| crystal | space group | theory | optical reflectivity R at 450 nm [%] | optical reflectivity R at 550 nm [%] | optical reflectivity R at 633 nm [%] | optical reflectivity R at 650 nm [%] |
|---|---|---|---|---|---|---|
| TiCoNiRh | Pmmm | DFT (r2SCAN) | 67 | 66 | 65 | 65 |